Calculated properties

crystal & space group & functional & minimum optical phonon frequency at q = 0 [1/cm] \\
\hline
monoclinic NaV3O7 & C2, #5 & r2SCAN+U & -23 \\
Mg3FeO4 & C2/m & r2SCAN+U & 142 \\